Computed values

Within vdW-DF-cx, Pb_In (14-fold site) in tetragonal SrSc2In3 (space group P4/mmm, tetragonal) (1 out of 12) is found to have a density of states within about 0.4 eV of the Fermi level of 0.783 states/eV per atom. Se vacancy in Ag2Al2SeS3 (space group C2) was studied in r2SCAN with HSE06 band edges, where its unpaired electrons (charge +2) equals 0.00, its unpaired electrons (charge 0) equals 0.00 and its unpaired electrons (charge -1) equals 1. Within r2SCAN+rVV10, Tl(0001) on top of rutile-type SnO2(101) (remark: this method failed a lab check: a work of adhesion's change between two substrates) is found to have a work of separation of 1.15 J/m², a work of adhesion (at most twice the metal's surface energy) of 0.94 J/m² and a contact angle of 0 degrees. Within HSE06 + SOC, a Mg0.375Cd0.625S/Cd0.375Zn0.625Se heterostructure, (110) orientation, at the in-plane lattice constant of ZnS0.3125Te0.6875 is found to have an electron barrier from the first layer into the second of -0.119 eV, a hole barrier from the first layer into the second of -0.812 eV, a theoretical first layer's gap of 2.727 eV and a theoretical second layer's gap of 1.797 eV.